Calculated properties

Crystal	Space group	Functional	Result
Sb(CH3)(N3)2	P-1, #2	r²SCAN+rVV10	effective mass of holes at an angle of 15° to [101] 1.1 mₑ; effective mass of holes at an angle of 10° to [10−1] 2.9 mₑ; effective mass of holes at 10° to the ac-plane normal 6.0 mₑ
LaMoO5	P21/c, #14	DFT-r2SCAN	valence-band hole effective mass at an angle of 19° to the reciprocal axis c* 8.2 mₑ